Crystal & Symmetry & Method & Result \\
\hline
Ca2Mn2N3 & C2/m & r2SCAN & avg. Bader charge (Ca) 1.42 e; avg. Bader charge (Mn) 1.10 e; avg. Bader charge (N) -1.68 e \\
Mg₄MnPt₅ & P4/mmm & r2SCAN & avg. Bader charge (Mg) 1.62 e; avg. Bader charge (Mn) 1.00 e; avg. Bader charge (Pt) -1.50 e \\
Ti₄Ni₃Pt₂ & C2/m & r2SCAN & avg. Bader charge (Ti) 1.34 e; avg. Bader charge (Ni) -0.66 e; avg. Bader charge (Pt) -1.70 e \\
La₁₃Al₂ & P1̄ & r2SCAN & avg. Bader charge (La) 0.25 e; avg. Bader charge (Al) -1.63 e \\
ScFeRh₂Sb₂ & Pmn2₁ & r2SCAN & avg. Bader charge (Sc) 1.59 e; avg. Bader charge (Fe) 0.69 e; avg. Bader charge (Rh) -1.07 e; avg. Bader charge (Sb) -0.06 e \\
Ba₂In₃Ga₄Sn & P4̄m2 & r2SCAN & avg. Bader charge (Ba) 1.26 e; avg. Bader charge (In) -0.21 e; avg. Bader charge (Ga) -0.39 e; avg. Bader charge (Sn) -0.33 e \\
Rb₂SiTe₃ & P1̄ & r2SCAN+rVV10 & avg. Bader charge (Rb) 0.80 e; avg. Bader charge (Si) 0.95 e; avg. Bader charge (Te) -0.85 e \\
La₂Rh₃CuGa₄ & P4̄m2 & r2SCAN & avg. Bader charge (La) 1.59 e; avg. Bader charge (Rh) -1.10 e; avg. Bader charge (Cu) -0.32 e; avg. Bader charge (Ga) 0.11 e \\
Rb2SnBrCl5 & I4mm & r2SCAN+rVV10 & avg. Bader charge (Rb) 0.88 e; avg. Bader charge (Sn) 2.08 e; avg. Bader charge (Br) -0.58 e; avg. Bader charge (Cl) -0.65 e \\
CaMg(PO₄)F & C2/c & r2SCAN & avg. Bader charge (Ca) 1.67 e; avg. Bader charge (Mg) 1.78 e; avg. Bader charge (P) 3.87 e; avg. Bader charge (O) -1.61 e; avg. Bader charge (F) -0.89 e \\
ZnNbF₆ & P1̄ & r2SCAN & avg. Bader charge (Zn) 1.57 e; avg. Bader charge (Nb) 2.75 e; avg. Bader charge (F) -0.72 e \\
BaRh₂BiSb & P2₁/m & r2SCAN & avg. Bader charge (Ba) 1.27 e; avg. Bader charge (Rh) -0.68 e; avg. Bader charge (Bi) 0.06 e; avg. Bader charge (Sb) 0.04 e \\
Ca₂Ir₃AgSn₄ & P4̄m2 & r2SCAN & avg. Bader charge (Ca) 1.46 e; avg. Bader charge (Ir) -1.43 e; avg. Bader charge (Ag) -0.31 e; avg. Bader charge (Sn) 0.42 e \\
Pr₂Co₅B₂ & Cmcm & r2SCAN & avg. Bader charge (Pr) 1.25 e; avg. Bader charge (Co) -0.30 e; avg. Bader charge (B) -0.51 e \\
SrGa₇ & C2/m & r2SCAN & avg. Bader charge (Sr) 1.42 e; avg. Bader charge (Ga) -0.20 e \\
Y2TaRuSi2 & P-4m2 & r2SCAN & avg. Bader charge (Y) 1.47 e; avg. Bader charge (Ta) 1.04 e; avg. Bader charge (Ru) -1.01 e; avg. Bader charge (Si) -1.49 e \\
Sc₄Rh₂CuAg & R3̄m & r2SCAN & avg. Bader charge (Sc) 1.55 e; avg. Bader charge (Rh) -1.95 e; avg. Bader charge (Cu) -1.11 e; avg. Bader charge (Ag) -1.18 e \\
ScFe₆Ge₄ & R3̄m & r2SCAN & avg. Bader charge (Sc) 1.51 e; avg. Bader charge (Fe) 0.21 e; avg. Bader charge (Ge) -0.69 e \\
YCuSe2 & Pnma & r2SCAN & avg. Bader charge (Y) 1.95 e; avg. Bader charge (Cu) 0.39 e; avg. Bader charge (Se) -1.17 e \\
CaFe2O2(PO4)2 & Fddd & r2SCAN+U & avg. Bader charge (Ca) 1.69 e; avg. Bader charge (Fe) 2.04 e; avg. Bader charge (P) 3.89 e; avg. Bader charge (O) -1.35 e \\
MgPtZn₄ & P6/mmm & r2SCAN & avg. Bader charge (Mg) 1.62 e; avg. Bader charge (Pt) -1.41 e; avg. Bader charge (Zn) -0.05 e \\
Sc₂MgCu₃ & P3̄m1 & r2SCAN & avg. Bader charge (Sc) 1.50 e; avg. Bader charge (Mg) 1.53 e; avg. Bader charge (Cu) -1.51 e \\
Ag₃AsSe₃ & R3c & r2SCAN & avg. Bader charge (Ag) 0.32 e; avg. Bader charge (As) 0.53 e; avg. Bader charge (Se) -0.50 e \\
Ba2ScHO3 & I4mm & r2SCAN & avg. Bader charge (Ba) 1.50 e; avg. Bader charge (Sc) 2.01 e; avg. Bader charge (O) -1.43 e; avg. Bader charge (H) -0.73 e \\
Y2Ni16Al & R3m & r2SCAN & avg. Bader charge (Y) 1.76 e; avg. Bader charge (Ni) -0.34 e; avg. Bader charge (Al) 1.90 e \\
La₂YAs₃ & P3̄m1 & r2SCAN+rVV10 & avg. Bader charge (La) 1.67 e; avg. Bader charge (Y) 1.84 e; avg. Bader charge (As) -1.72 e \\
Hf₆Al₂N & Fm3̄m & r2SCAN & avg. Bader charge (Hf) 0.66 e; avg. Bader charge (Al) -0.95 e; avg. Bader charge (N) -2.07 e \\
MgZrAuIn & Pmmm & r2SCAN & avg. Bader charge (Mg) 1.53 e; avg. Bader charge (Zr) 1.30 e; avg. Bader charge (Au) -1.88 e; avg. Bader charge (In) -0.94 e \\
Ba₃CeMn₂O₉ & P3̄m1 & r2SCAN+U & avg. Bader charge (Ba) 1.57 e; avg. Bader charge (Ce) 2.30 e; avg. Bader charge (Mn) 1.99 e; avg. Bader charge (O) -1.22 e \\
Sc₇Sn₃ & Immm & r2SCAN & avg. Bader charge (Sc) 1.02 e; avg. Bader charge (Sn) -2.34 e \\
C32H24N2O14Rh2 & P-1 & r2SCAN+rVV10 & avg. Bader charge (N) -1.27 e; avg. Bader charge (H) 0.08 e; avg. Bader charge (Rh) 1.10 e; avg. Bader charge (C) 0.25 e; avg. Bader charge (O) -0.68 e \\
FrLiPbO₃ & P2₁/m & r2SCAN & avg. Bader charge (Fr) 0.86 e; avg. Bader charge (Li) 0.88 e; avg. Bader charge (Pb) 2.00 e; avg. Bader charge (O) -1.25 e \\